Calculated properties

r²SCAN with HSE06 band edges predicts that the point defect Li<sub>i</sub> in scandium selenite in P6<sub>3</sub>/m (in the growth regime where the defect forms most readily) (remark: further charges may be stable) has a formation energy with Fermi level in mid gap of 0.85 eV.

r²SCAN with spin–orbit coupling gives electrons in SrYAl3O7 in Cmm2 a Seebeck coefficient at 600 K (doping 1e+18 per cm³) of -488 μV/K, a Seebeck coefficient at 600 K (doping 1e+19 per cm³) of -293 μV/K and a Seebeck coefficient at 600 K (doping 1e+20 per cm³) of -120 μV/K.

r²SCAN+D4 gives trirutile cobalt antimonate (remark: in its own antiferromagnetic order) a net moment of 0.0 μB/atom.

r²SCAN+D3(BJ) predicts that In<sub>3</sub>GaTe<sub>2</sub>S<sub>2</sub> in Pm has a volume of 30 Å³/atom.